Calculated properties

hybrid DFT (HSE06) gives Ca8HfSn15O40 (Cm) a cell volume of 1818 Å³ and a number of atoms in the cell of 128.

MACE-MPA-0 (machine-learned potential) gives Cu1 Fe1 Se2 (P3m1) a unit-cell volume (Z = 1) of 85.68 Å³.

hybrid DFT (HSE06) predicts that half-Heusler TiPtGe (F-43m) has a unit cell volume (12 atoms) of 208.7 Å³.

r2SCAN+rVV10 predicts that Ca3Cu2O5 (Immm) has a volume of the conventional unit cell (20 atoms) of 239.4 Å³.

DFT (r2SCAN) gives N1 Na1 O3 (P-62c) a cell volume of 130.7 Å³, a number of formula units Z of 2 and a volume per atom of 13.07 Å³.

DFT (r2SCAN) gives FePd3Cu (Cmcm) a unit cell volume (20 atoms) of 276.1 Å³.

r2SCAN+D3(BJ)-ATM predicts that MgZnSSe (P3m1) has a unit cell volume of 90.08 Å³, a number of formula units Z of 1 and a volume per atom of 22.52 Å³.

DFT (r2SCAN) gives Na7 Tl1 (Fm-3m) a unit cell volume of 1062 Å³, a number of formula units Z of 4 and a volume per atom of 33.19 Å³.

DFT (PBEsol) gives In1 La1 Pd2 (R-3m) a unit cell volume (hexagonal axes, 12 atoms) of 258.4 Å³.

DFT (PBEsol) gives Ga2 La4 O1 (I4/mmm) a unit cell volume (14 atoms) of 370.5 Å³.

PET-OMat-S (machine-learned potential) predicts that Al1 Ga7 P8 (P-4m2) has a cell volume V of 333.9 Å³, a number of formula units Z of 1 and a volume per atom of 20.87 Å³.

PET-OMAD-S (machine-learned potential) predicts that WN2 (P-6m2) has a unit cell volume (Z = 1) of 28.30 Å³ and a volume per atom of 9.433 Å³.

hybrid DFT (HSE06) predicts that Mg2 S1 Te1 (R3m) has a conventional cell volume (hexagonal axes) of 668.2 Å³ and a number of formula units Z of 6.

PBE0 predicts that Cd2 S5 Se1 Zn4 (R3m) has a unit cell volume (hexagonal axes) of 799.3 Å³ and a number of formula units Z of 3.

DFT (LDA) gives 3R-CuAlO2 a volume of the conventional unit cell (hexagonal axes) of 115.9 Å³ and a number of atoms in the cell of 12.

DFT (r2SCAN) predicts that As2 Co1 Pa1 (P4/nmm) has a unit cell volume (8 atoms) of 144.4 Å³ and a volume per atom of 18.05 Å³.

DFT (PBEsol) predicts that Ga1 Pu1 (Cmmm) has a volume of the unit cell of 79.76 Å³ and a number of formula units Z of 2.

DFT (r2SCAN) gives Al4 As1 Ga8 P1 Sb10 (Cm) a unit cell volume of 1336 Å³ and a number of formula units Z of 2.

DFT (r2SCAN) predicts that Ag1 Au4 Sr1 (F-43m) has a volume of the unit cell of 494.2 Å³, a number of atoms in the cell of 24 and a volume per atom of 20.59 Å³.

rev-vdW-DF2 gives Ge1 O4 Sn3 (P4/mmm) a cell volume of 126.7 Å³ and a number of formula units Z of 1.

DFT (r2SCAN) predicts that S1 Si2 Ti6 (P-62m) has a cell volume of 135.6 Å³ and a number of atoms in the cell of 9.

DFT (PBEsol) predicts that Au2 In1 Sb3 (P3m1) has a unit-cell volume (12 atoms) of 350.3 Å³ and a volume per atom of 29.19 Å³.

DFT (PBEsol) predicts that Ge8 Si1 Sn5 (Cm) has a unit cell volume (Z = 2) of 744.6 Å³.

DFT (PBEsol) gives Re1 W3 (R-3m) a volume of the conventional unit cell (hexagonal axes) of 185.3 Å³ and a number of atoms in the cell of 12.